First-principles data

Calculations on ZnSiPAs [P3m1] with DFT (PBEsol) yield a cell volume V (Z = 1) of 81.23 Å³.
Calculations on SiO₂ (silica) [#182] with r²SCAN+D3(BJ) yield a conventional cell volume (Z = 4) of 184.7 Å³ and a volume per atom of 15.39 Å³.
Calculations on Cu₂TlS₂ [#139] with PET-OMAD-S (machine-learned potential) yield a cell volume V (10 atoms) of 182.9 Å³ and a volume per atom of 18.29 Å³.
Calculations on Bi₂O₃ (bismuth oxide) [#167] with r²SCAN+rVV10 yield a volume of the conventional unit cell (hexagonal axes, 30 atoms) of 474.9 Å³.
With DFT (PBE), we obtain for Cu₃AuBr₄ [#139] a unit cell volume (16 atoms) of 342.4 Å³.
With DFT (r2SCAN), we obtain for PbZr₂O₂ [#139] a unit cell volume (10 atoms) of 163.2 Å³.
Calculations on Y₃AlO₆ [#8] with PET-OMAD-S (machine-learned potential) yield a volume of the conventional unit cell of 277.4 Å³, a number of formula units Z of 2 and a volume per atom of 13.87 Å³.
With DFT (PBEsol), we obtain for ZnHg₃S₂Te₂ [#156] a unit cell volume of 225.7 Å³ and a number of formula units Z of 1.
Calculations on Ba₂GeSe₄ [#11] with DFT (r2SCAN) yield a unit-cell volume of 442.1 Å³ and a number of formula units Z of 2.
With DFT (PBE), we obtain for CuNbO₃ [#12] a volume of the unit cell (40 atoms) of 580.0 Å³ and a volume per atom of 14.50 Å³.
With DFT (PBEsol), we obtain for BaIrAl₄ [#51] a volume of the conventional unit cell (Z = 2) of 249.9 Å³.
Calculations on MnFe₂Ga₃ [#12] with DFT (r2SCAN) yield a unit cell volume of 158.9 Å³ and a number of atoms in the cell of 12.
With LAK, we obtain for zinc blende copper(I) bromide a volume of the unit cell of 193.0 Å³ and a number of atoms in the cell of 8.
Calculations on Ni₂CuAl₃ [#164] with PET-OMat-S (machine-learned potential) yield a volume of the conventional unit cell (6 atoms) of 74.16 Å³.
Calculations on CrRuSbO₆ [#102] with r²SCAN+U yield a cell volume (18 atoms) of 193.3 Å³.
With DFT (PBEsol), we obtain for TaAu₂ [#194] a conventional cell volume of 103.5 Å³, a number of formula units Z of 2 and a volume per atom of 17.24 Å³.
With r²SCAN+U, we obtain for BiMnTeO₆ [#15] a unit cell volume of 469.4 Å³ and a number of atoms in the cell of 36.
Calculations on BaIrO₄ [#2] with DFT (r2SCAN) yield a cell volume (12 atoms) of 197.4 Å³.
With DFT (PBEsol), we obtain for RaO [Fm-3m] a unit cell volume of 182.7 Å³, a number of formula units Z of 4 and a volume per atom of 22.83 Å³.
Calculations on Au2AlGaS4 [I222] with DFT (LDA) yield a unit cell volume of 321.8 Å³, a number of formula units Z of 2 and a volume per atom of 20.11 Å³.
Calculations on L12 VPd₃ with MACE-MPA-0 (machine-learned potential) yield a unit cell volume of 59.84 Å³ and a number of atoms in the cell of 4.
With hybrid DFT (HSE06), we obtain for MgS (magnesium sulfide) [#160] a cell volume V (hexagonal axes) of 408.5 Å³, a number of atoms in the cell of 18 and a volume per atom of 22.70 Å³.
Calculations on Cu₃Sn [#59] with optB88-vdW yield a cell volume (8 atoms) of 117.9 Å³.
Calculations on Pt₂PdIn₄ [#166] with r²SCAN+rVV10 yield a volume of the conventional unit cell (hexagonal axes, 21 atoms) of 436.9 Å³ and a volume per atom of 20.80 Å³.